Computed values

Within r2SCAN, cubic CaPdZn4 (space group F-43m) is found to have a C11 of 159 GPa, a C12 of 55.9 GPa and a C44 of 49.2 GPa.